{"formula": "Mo3Al4Ge2", "sg": "C2", "xc": "r2SCAN", "mean Bader effective charge Q_B of Mo [e]": -1.02, "mean Bader effective charge Q_B of Al [e]": 1.23, "mean Bader effective charge Q_B of Ge [e]": -0.94}
{"formula": "MnTi5S10", "sg": "P-3m1", "xc": "r2SCAN+rVV10", "mean Bader effective charge Q_B of Mn [e]": 1.16, "mean Bader effective charge Q_B of Ti [e]": 1.80, "mean Bader effective charge Q_B of S [e]": -1.02}
{"formula": "K4NpS5", "sg": "I4/m", "xc": "r2SCAN+rVV10", "mean Bader effective charge Q_B of K [e]": 0.80, "mean Bader effective charge Q_B of Np [e]": 2.03, "mean Bader effective charge Q_B of S [e]": -1.05}
{"formula": "NiPtP", "sg": "Pmn2_1", "xc": "r2SCAN", "mean Bader effective charge Q_B of Ni [e]": 0.26, "mean Bader effective charge Q_B of Pt [e]": -0.19, "mean Bader effective charge Q_B of P [e]": -0.07}
{"formula": "CsNa2NbO4", "sg": "I-42m", "xc": "r2SCAN", "mean Bader effective charge Q_B of Cs [e]": 0.83, "mean Bader effective charge Q_B of Na [e]": 0.88, "mean Bader effective charge Q_B of Nb [e]": 2.62, "mean Bader effective charge Q_B of O [e]": -1.30}
{"formula": "TiTaSe4", "sg": "C2/m", "xc": "r2SCAN+rVV10", "mean Bader effective charge Q_B of Ti [e]": 1.66, "mean Bader effective charge Q_B of Ta [e]": 1.80, "mean Bader effective charge Q_B of Se [e]": -0.87}
{"formula": "TiCoIrGa", "sg": "F-43m", "xc": "r2SCAN", "mean Bader effective charge Q_B of Ti [e]": 1.49, "mean Bader effective charge Q_B of Co [e]": -0.18, "mean Bader effective charge Q_B of Ir [e]": -1.71, "mean Bader effective charge Q_B of Ga [e]": 0.39}
{"formula": "Cs2Zn3ScF12", "sg": "R-3m", "xc": "r2SCAN", "mean Bader effective charge Q_B of Cs [e]": 0.95, "mean Bader effective charge Q_B of Zn [e]": 1.63, "mean Bader effective charge Q_B of Sc [e]": 2.25, "mean Bader effective charge Q_B of F [e]": -0.75}
{"formula": "6H-perovskite NaBa3Ir2O9", "xc": "r2SCAN", "mean Bader effective charge Q_B of Na [e]": 0.88, "mean Bader effective charge Q_B of Ba [e]": 1.63, "mean Bader effective charge Q_B of Ir [e]": 2.05, "mean Bader effective charge Q_B of O [e]": -1.10}
{"formula": "Ca2Sc2CBi2", "sg": "I4/mmm", "xc": "r2SCAN", "mean Bader effective charge Q_B of Ca [e]": 1.39, "mean Bader effective charge Q_B of Sc [e]": 1.62, "mean Bader effective charge Q_B of C [e]": -2.26, "mean Bader effective charge Q_B of Bi [e]": -1.88}
{"formula": "TiCrAlC", "sg": "P-3m1", "xc": "r2SCAN", "mean Bader effective charge Q_B of Ti [e]": 1.41, "mean Bader effective charge Q_B of Cr [e]": 0.57, "mean Bader effective charge Q_B of Al [e]": -0.20, "mean Bader effective charge Q_B of C [e]": -1.78}
{"formula": "YI3", "sg": "R-3", "xc": "r2SCAN+rVV10", "mean Bader effective charge Q_B of Y [e]": 1.97, "mean Bader effective charge Q_B of I [e]": -0.66}
{"formula": "Ta3GaSi", "sg": "Cmmm", "xc": "r2SCAN", "mean Bader effective charge Q_B of Ta [e]": 0.74, "mean Bader effective charge Q_B of Ga [e]": -0.96, "mean Bader effective charge Q_B of Si [e]": -1.26}
{"formula": "3R-NbSe2", "sg": "R3m", "xc": "r2SCAN+rVV10", "mean Bader effective charge Q_B of Nb [e]": 1.53, "mean Bader effective charge Q_B of Se [e]": -0.77}
{"formula": "Fe2Ni5Pd5", "sg": "C2/m", "xc": "r2SCAN", "mean Bader effective charge Q_B of Fe [e]": 0.68, "mean Bader effective charge Q_B of Ni [e]": 0.08, "mean Bader effective charge Q_B of Pd [e]": -0.35}
{"formula": "La2Ir4CuGa3", "sg": "P-4m2", "xc": "r2SCAN", "mean Bader effective charge Q_B of La [e]": 1.67, "mean Bader effective charge Q_B of Ir [e]": -1.18, "mean Bader effective charge Q_B of Cu [e]": 0.06, "mean Bader effective charge Q_B of Ga [e]": 0.44}